Simulation summary

compound & space group & method & result \\
\hline
FeSi & Pm-3m & MS-B86bl & unit cell volume (Z = 1) 20.48 Å³ \\
Zr8Ti & P6/mmm & AM05 & volume of the conventional unit cell (Z = 1) 195.1 Å³ \\
calcite-type NaNO3 & - & DFT (LDA) & unit cell volume (hexagonal axes) 334.4 Å³; number of atoms in the cell 30 \\
Na3AsSe4 & I-43m & PET-OMAD-S (machine-learned potential) & unit cell volume (Z = 2) 387.7 Å³ \\